1. SrCd2Sb2 (P-3m1): r2SCAN+rVV10 conventional cell volume 151.1 Å³, number of formula units Z 1
2. Cd3Zn2Se3TeS (Cm): Stillinger-Weber (force field) conventional cell volume (20 atoms) 521.5 Å³
3. Sr2Cu3AgSb4 (P-4m2): r2SCAN meta-GGA conventional cell volume (10 atoms) 233.1 Å³
4. U2Re2Os (R-3m): r2SCAN meta-GGA conventional cell volume (hexagonal axes) 1078 Å³, number of formula units Z 12
5. LiV3O4 (I4/mmm): r2SCAN+U conventional cell volume (Z = 2) 149.3 Å³, volume per atom 9.330 Å³
6. Co2Cu5 (C2/m): r2SCAN meta-GGA conventional cell volume 158.0 Å³, number of atoms in the cell 14
7. Ni4ZnGa3 (Cmmm): r2SCAN meta-GGA conventional cell volume 189.4 Å³, number of formula units Z 2, volume per atom 11.84 Å³
8. barium cuprate (Cmcm): r2SCAN meta-GGA conventional cell volume (Z = 4) 259.2 Å³